First-principles data

Calculations on Zn5CdBe2S4Te4 (Cm) with PBE0 (remark: doubtful: it includes the strain energy of another functional's geometry) yield a mixing enthalpy with respect to Pm Cd3BeS2Te2 and Pm Zn3BeS2Te2 of -0.330 meV/atom.